Simulation summary

Crystal & Space group & Functional & Calculated blueshift of the absorption onset from the bandgap [eV] & Direct absorption edge (α = 10 μm⁻¹) [eV] & Absorption coefficient at 589 nm from direct transitions [per μm] & Ideal PCE at 0.5 μm absorber thickness (direct transitions only) [%] \\
\hline
K2NiCr2Se6 & C2/m & r2SCAN shifted to the HSE06 gap & 0.17 & 1.19 & 28 & 25.4 \\
Na2Cu2PaSe4 & C2/m & r2SCAN shifted to the HSE06 gap & 0.05 & 3.19 & 1.3 & 18.6 \\